DFT-r2SCAN predicts that Ag3Zn12Ga [#123] has a unit cell volume of 238.7 Å³ and a number of atoms in the cell of 16.

DFT-r2SCAN gives Mg4IrPt3 [#123] a volume of the conventional unit cell (8 atoms) of 121.1 Å³.

DFT-r2SCAN predicts that HfV2Pd2 [Cmcm] has a unit cell volume (20 atoms) of 311.0 Å³.

DFT-PBEsol gives InAlPAs [#156] a volume of the conventional unit cell of 96.44 Å³ and a number of formula units Z of 1.

DFT-PBEsol gives TiCu2F8 [#164] (remark: doubtful) a unit cell volume (11 atoms) of 128.6 Å³.

DFT-r2SCAN gives 21H-SiC [P3m1] a cell volume V of 434.0 Å³ and a number of formula units Z of 21.

DFT-r2SCAN gives Ba2LuO5 [P-1] a unit-cell volume (32 atoms) of 554.9 Å³.

DFT-r2SCAN gives In9B28N37 [#143] a unit-cell volume of 831.8 Å³ and a number of atoms in the cell of 74.